At the r2SCAN+rVV10 level, Ca1 Mg2 Sb2 [P-3m1, #164] shows a formation energy of -0.88 eV atom⁻¹.